DFT results

Formula, Space group, Method, Cell volume V [Å³], Number of atoms in the cell
Ba2SrZr3O9, P63/mmc, HSE06, 454.3, 30